DFT results

tetragonal MnZnAsO (P4/nmm, #129), spin-parallel state
functional: LDA
net spin moment: 1.02 Bohr magnetons per atom

cubic FeBa4 (Pm-3m, #221)
functional: HSE06
net spin moment: 0.50 Bohr magnetons per atom

Bi3O2(PO4)2 (P-1)
functional: r²SCAN
net spin moment: 0.00 Bohr magnetons per atom

trigonal Co2CsAs2 (P-3m1, #164)
functional: r²SCAN
net spin moment: 0.00 Bohr magnetons per atom